[DFT-PBEsol] PdPtSi2 (Pmc21): volume of the unit cell (Z = 2) = 117.8 Å³